At the HSE06 with spin–orbit coupling level, BaLaAgTeS<sub>2</sub> (space group Cmcm, orthorhombic) shows an undoped a-axis Seebeck coefficient at 900 K of 164 μV/K and a Seebeck coefficient along b at zero doping and T = 900 K of -1137 μV/K.